r2SCAN meta-GGA gives cubic Lu2O3 [Ia-3, No. 206] (for T = 300 K) a median mean free path of heat carriers of 160 nm, a median velocity of the phonons responsible for heat conduction of 2.5 km/s and a median lifetime of heat-carrying phonons of 56 ps.